Crystal; Space group; Functional; Result
MnPtPaO6; C2/c; r²SCAN; "electron effective mass along an axis tilted 12 degrees from [101̄] 0.84 mₑ; electron effective mass along an axis tilted 18 degrees from [101] 2.4 mₑ; electron effective mass along [010] 4.0 mₑ"
ScS2; C2/m; GGA-PBEsol; static relative permittivity 14.7